Calculated properties

Formula  Symmetry  System  Method  Remark  Result
trigonal GeO2(10-10)/TiO2(101) (I41/amd) interface  -  -  r²SCAN+rVV10 with HSE06 band edges  -  hole barrier from GeO2 into TiO2 -0.84 eV; electron barrier from TiO2 into GeO2 1.00 eV
CoAg  P-3m1  Ni replacing Co (Ni_Co) (3-fold site), 6.25% Ni  LDA  -  electronic DOS in a window of about ±0.4 eV centered on the Fermi energy 1.011 states/eV per atom; spin polarisation near the Fermi level -67.03 %; total spin moment per cell 24.6 μ_B; largest single-site spin moment (m_max) 1.637 μ_B
Rh4AgZn5  P4/mmm  -  r2SCAN  -  plasma energy 5.65 eV; v_F,rms 6.97 ×10⁵ m/s; bulk resistivity × electron mean free path 11.3 ×10⁻¹⁶ Ω m²; minimum plasma energy ħω_p 4.52 eV; maximum plasma frequency 6.13 eV; best-axis ρλ 9.20 ×10⁻¹⁶ Ω m²
ScGa3 on SiGe(001)  -  -  r²SCAN with HSE06 band edges  this method failed its lab check  Schottky barrier Φ_n 0.46 eV; Schottky barrier Φ_p 0.57 eV
Rb2US2Br2  I4/mmm  -  r²SCAN+rVV10  -  m_e* (DOS) 6.0 m_0; effective density of states for electrons at T = 300 K 3.7e+20 per cm³; separation between the lowest conduction band and the next one of the same spin 0.11 eV; m_h* 6.3 m_0; hole DOS mass m_dh 5.6 m_0; effective density of states in the valence band at 300 K 3.3e+20 per cm³
enargite-type copper selenophosphate  -  p-type transport  r²SCAN+SOC  The undoped crystal's own electrons and holes change the coefficient by 10 μV/K or more up to 10¹⁹ per cm³ at 600 K and up to 10²⁰ at 900 K, and the second set's often at heavier doping and lower temperature too. Those values, of which some even have their sign reversed, hang on the gap, and on giving electrons and holes the same relaxation time. r2SCAN usually makes a gap too narrow. HSE06 gives these bands a gap of 1.02 eV  peak τ-scaled power factor σS²/τ at 300 K under the constraint abs(S) ≥ 100 μV K⁻¹ 6.0 ×10¹⁰ W/(m K² s)
EuCo2(AsO4)2  R-3  -  r²SCAN+U  -  magnetic polarization J 0.073 T; spin polarisation P(E_F) 91 %
Pt3AuPd2Cu6  I4mm  +3% biaxial strain in the (100) plane  EAM (force field)  -  V/N 13.4 Å³/atom